DFT results

r2SCAN gives the (210) surface of ullmannite-type IrSbSe (P213) (ending in Sb over Ir) a tensile surface stress averaged over directions of 0.7 N/m.
r2SCAN gives the (001) surface of Zn2SiO4 (Pbca) (ending in 2 O over Zn) a tensile surface stress averaged over directions of 0.2 N/m.
r2SCAN+rVV10 gives the (100) facet of Ag2GeTe3 (No. 36) (outermost layer AgTe, subsurface GeTe) a tensile surface stress averaged over directions of -0.2 N/m.
r2SCAN gives the (001) facet of BaC8 (No. 70) (outermost layer a half layer of Ba, subsurface 8 C) a tensile surface stress averaged over directions of 1.1 N/m.
r2SCAN predicts that the (102) facet of MnPr2BaS5 (No. 140) (outermost layer Pr, subsurface S) (remark: 4f levels left out) has a tensile surface stress averaged over directions of 0.3 N/m.
r2SCAN+rVV10 predicts that the (10-1) facet of In2BaP2 (No. 11) (outermost layer In, subsurface 2 P) has a tensile surface stress averaged over directions of 0.2 N/m.
r2SCAN predicts that the (100) facet of Zr2Sc6N (No. 15) (outermost layer Sc3Zr, subsurface N) has a tensile surface stress averaged over directions of 0.3 N/m.
r2SCAN predicts that the (10-1) facet of PtY6S5 (No. 12) (outermost layer PtY6S5, subsurface PtY6S5) has a tensile surface stress averaged over directions of 1.7 N/m.
r2SCAN+rVV10 gives the (103) surface of Ca2Sb (I4/mmm) (ending in half a plane of Ca over Ca and Sb) a tensile surface stress averaged over directions of 0.2 N/m.
r2SCAN predicts that the (010) facet of Nb7La8O22 (No. 37) (outermost layer NbO2, subsurface La2O2) has a tensile surface stress averaged over directions of 0.0 N/m.
r2SCAN gives the (001) surface of RuGa2 (Fddd) (ending in RuGa2 over RuGa2) a tensile surface stress averaged over directions of 4.8 N/m.
r2SCAN predicts that the (112) facet of CuZrSiP (No. 129) (outermost layer P, subsurface Zr) has a tensile surface stress averaged over directions of 2.3 N/m.
r2SCAN gives the (106) surface of BaMg2Sn2 (P4/nmm) (ending in Mg3Sn over MgSn3) a tensile surface stress averaged over directions of 0.7 N/m.
r2SCAN gives the (100) facet of alpha-WNbLiO6 (outermost layer 3 O, subsurface LiNbW) a tensile surface stress averaged over directions of -0.6 N/m.
r2SCAN predicts that the (010) surface of ZrTi (Amm2) (ending in Zr over Zr and 2 Ti) has a tensile surface stress averaged over directions of 2.4 N/m.
r2SCAN predicts that the (103) facet of Co2CeSi2 (No. 139) (outermost layer Co, subsurface Si) has a tensile surface stress averaged over directions of 0.0 N/m.
r2SCAN predicts that the (10-11) facet of Mg2SrP2 (No. 164) (outermost layer Mg, subsurface P) has a tensile surface stress averaged over directions of 0.6 N/m.
r2SCAN gives the (100) facet of PdSr2 (No. 62) (outermost layer Sr, subsurface Sr and Pd) a tensile surface stress averaged over directions of 1.4 N/m.
r2SCAN+rVV10 predicts that the (001) facet of AlHg2AgSe4 (No. 121) (outermost layer a half layer of Hg, subsurface 2 Se) has a tensile surface stress averaged over directions of 0.4 N/m.
r2SCAN gives the (100) facet of CaAsO3 (No. 2) (outermost layer 2 O, subsurface O) a tensile surface stress averaged over directions of 0.8 N/m.
r2SCAN predicts that the (001) facet of Al3Fe2 (No. 139) (outermost layer Al, subsurface Fe) has a tensile surface stress averaged over directions of 1.8 N/m.
r2SCAN gives the (100) surface of MnFeCuGe2 (Pmma) (ending in half a plane of FeGe2 over MnCu) a tensile surface stress averaged over directions of 0.4 N/m.
r2SCAN predicts that the (110) facet of Sn7Mn5 (No. 107) (outermost layer a half layer of Sn, subsurface Sn) has a tensile surface stress averaged over directions of 0.6 N/m.
r2SCAN gives the (100) facet of In6Ba4O13 (No. 45) (outermost layer a half layer of O, subsurface O) a tensile surface stress averaged over directions of 0.4 N/m.
r2SCAN predicts that the (001) facet of Pd6Ca2Ge (No. 12) (outermost layer 3 Pd, subsurface Ca) has a tensile surface stress averaged over directions of 1.1 N/m.
r2SCAN gives the (10-10) facet of Ti5Si3 (No. 193) (outermost layer Si, subsurface Ti) a tensile surface stress averaged over directions of 3.2 N/m.
r2SCAN gives the (001) surface of CaPdSi (P21/c) (ending in Si over Ca) a tensile surface stress averaged over directions of 1.5 N/m.
r2SCAN predicts that the (10-110) surface of Zr5CN4 (R-3m) (ending in Zr5CN4 over Zr5CN4) has a tensile surface stress averaged over directions of 3.5 N/m.
r2SCAN predicts that the (102) facet of MnLa2BaS5 (No. 140) (outermost layer La, subsurface S) has a tensile surface stress averaged over directions of 0.3 N/m.
r2SCAN gives the (001) surface of TiCo2B4 (Immm) (ending in Co over B) a tensile surface stress averaged over directions of 3.5 N/m.
r2SCAN predicts that the (101) facet of Pt2LaSi2 (No. 129) (outermost layer a half layer of La, subsurface PtSi) has a tensile surface stress averaged over directions of 1.5 N/m.
r2SCAN gives the (010) facet of fergusonite NbGdO4 (outermost layer 2 O, subsurface Gd) a tensile surface stress averaged over directions of 1.2 N/m.